Calculated properties

GdBi2O4Cl [#123] by DFT-r2SCAN -> Néel transition temperature 0.88 K, mean-field estimate of the ordering temperature 2.3 K, paramagnetic Curie–Weiss temperature -4.1 K, magnon band width 0.17 meV, maximum magnon velocity 0.063 km s⁻¹, spin-wave velocity along the slowest direction 0.02 km s⁻¹
TiNi2Pt8 [#12] by DFT-r2SCAN -> free-carrier plasma frequency 3.08 eV, root-mean-square Fermi velocity 2.46 ×10⁵ m/s, λ × ρ0 14.3 ×10⁻¹⁶ Ω m², minimum plasma frequency 2.96 eV, maximum plasma frequency 3.29 eV, ρλ along the most favorable axis 11.8 ×10⁻¹⁶ Ω m²
ordered Mg0.5Hg0.5Se [#115], biaxial ε∥ = +2.4%, (001) plane by WC (remark: without LO-TO splitting) -> highest optical phonon frequency at Γ 276 cm^-1
GaCr4Te8 [#216] by r²SCAN+rVV10 -> Cr spin moment magnitude (with SOC) 3.10 μ_B, Te spin moment magnitude (with SOC) 0.16 μ_B, total spin magnetic moment with spin-orbit coupling 11.36 μB per formula unit
MgZrCo2 [Fm-3m] by LAK -> volume 15.0 Å3/atom
SrCaCdF6 [P-31c] by DFT-HSE06 -> calculated energy band gap 7.17 eV
SnHg2ZnS4 [#121] by r²SCAN+rVV10+SOC -> formation energy from the elements -0.41 eV/atom
ScBe5 [#191] by DFT-r2SCAN -> worst-axis ρ0λ 12.4 ×10⁻¹⁶ Ω m²
BaCe(CO3)2F [#166] by r²SCAN+U -> magnetic moment 0.09 μ_B/atom
CdInPS [#160] by r²SCAN and r²SCAN+rVV10 -> largest component of the Pockels tensor 3.09 pm/V, max. electro-optic FOM (n³r) 59.9 pm/V, largest electro-optic n³r normalised to the permittivity along the field 5.55 pm/V
Hf2InSb3 [#115] by DFT-r2SCAN -> shear modulus G 51.2 GPa, Young's modulus 130 GPa, Poisson ratio (ν) 0.27, mass per unit volume 9.83 g/cc, bulk modulus −V(∂P/∂V) 95.1 GPa, universal elastic anisotropy (AU) 0.74
InGaSe3 [#11] by r²SCAN+rVV10 -> hole effective mass along the b axis 0.27 m₀, effective hole mass 5° away from the [10−1] direction 4.9 m₀, effective hole mass 27° away from the [101] direction 12 m₀
SrGaAs [#62] by r²SCAN+rVV10 -> dω_max/dP 8.2 cm-1/GPa, −d ln ω_max/d ln V 1.78, lowest mode Grüneisen parameter γi, excluding modes below 50 cm-1 -3.6, modulus of volume elasticity 47 GPa
AlTe [#194], T/K = 600 by r²SCAN+rVV10 -> phononic part of the thermal conductivity 7.4 W/(m·K), isotope-pure lattice thermal conductivity (LTC) 7.8 W/(m·K), lattice thermal conductivity at a grain size of 100 nm 4.5 W/(m·K), lattice component of thermal diffusivity 5.7 mm²/s, isochoric volumetric heat capacity 1.29 MJ/(m³ K), Cv-weighted anharmonic phonon linewidth as % of frequency 1.4
Nb3Sn contact to AlN (000-1) by DFT-r2SCAN -> areal energy density of the interface 2.22 J/m²
Mg2Pd6B [#225] by DFT-r2SCAN -> ε1 at 633 nm -7.9, imaginary relative permittivity (2nk) at 633 nm 22
Dy6Zn23 [#225] by DFT-r2SCAN -> volume 17.0 Å3/atom
Hf3IrSi3 [#12] by DFT-r2SCAN -> volume 16.6 Å3/atom
TaOF3 [#63] by r²SCAN+rVV10 -> specific heat at constant volume at 298 K 0.391 J/g·K
AgSc2Se4 [Fd-3m] by DFT-HSE06 -> calculated energy band gap 0.00 eV
Ni3TeO6 [#146] by r²SCAN+U -> vibrational free energy at 50 K 70 meV/atom, vibrational free energy at 100 K 69 meV/atom, vibrational free energy at 200 K 62 meV/atom, vibrational free energy at 298 K 48 meV/atom, vibrational free energy at 600 K -30 meV/atom, vibrational free energy at 1000 K -190 meV/atom
MgInAlTe4 [#82], missing Mg atom (VMg) by DFT-HSE06 (remark: further charges may be stable) -> charge-state transition level (2+/1+) referenced to the VBM 0.05 eV, charge-state transition level (2+/1+) under the CBM 2.13 eV, charge-state transition level (1+/0) referenced to the VBM 0.29 eV, donor ionization energy (1+/0) 1.89 eV, acceptor ionization energy (0/1−) 0.66 eV, charge-state transition level (0/1−) under the CBM 1.52 eV
Li2TeO4 [#91] by DFT-r2SCAN -> elastic stiffness C11 140 GPa, elastic stiffness C12 37.8 GPa, elastic stiffness C13 52.6 GPa, elastic stiffness C33 112 GPa, elastic stiffness C44 60.6 GPa, elastic stiffness C66 34.2 GPa
Ra2SiO4 [P213] by DFT-r2SCAN -> mass per unit volume 6.26 g/cc, formation energy with respect to competing phases 104 meV/atom, crystal binding energy relative to isolated atoms 5.77 eV/atom
BaPdIn2 [Cmcm] by DFT-r2SCAN -> worst-axis ρ0λ 21.6 ×10⁻¹⁶ Ω m²
Ba2AgSb [Fm-3m], Ba vacancy, in the growth that favours it most by r²SCAN+rVV10 with HSE06 band edges (remark: further charges may be stable) -> E_form at the VBM (q = -2) 2.08 eV
Pca2_1 HfO2 (100)/I4_1/a ZrGeO4 (001) interface by r²SCAN+rVV10 -> interfacial work of separation 3.17 J/m², shortest distance across the interface 2.14 Å, interfacial dipole shift 0.447 eV
YTaAs [#139], biaxial ε∥ = +2.25%, (001) plane by DFT-r2SCAN -> wavenumber of the lowest-lying optical phonon at the Brillouin zone centre (negative if imaginary) 116.2 cm^-1
Pb2As3O6Br [#11], electron carriers by HSE06 with spin–orbit coupling -> maximum power factor per unit relaxation time (PF/τ) at room temperature 6.7 ×10¹⁰ W/(m K² s), maximum power factor per unit relaxation time (PF/τ) at 600 K 13 ×10¹⁰ W/(m K² s), maximum power factor per unit relaxation time (PF/τ) at 900 K 15 ×10¹⁰ W/(m K² s)
Cu5Ga3 [Cmmm] by DFT-r2SCAN -> R(450 nm) 64 %, R(550 nm) 77 %, R(633 nm) 78 %, R(650 nm) 78 %
Hf3CoRh2Bi3 [#119] by DFT-r2SCAN -> mass per unit volume 12.59 g/cc, formation energy with respect to competing phases 9 meV/atom, crystal binding energy relative to isolated atoms 5.20 eV/atom
InWO4 [P21/c] by r²SCAN+U -> n-type DOS effective mass 1.5 m₀, Nc at room temperature 4.6e+19 per cm³, separation between the lowest conduction band and the next one of the same spin 0.31 eV, hole effective mass 2.6 m₀, valence-band density-of-states effective mass 6.3 m₀, effective valence band density of states (300 K) 3.9e+20 per cm³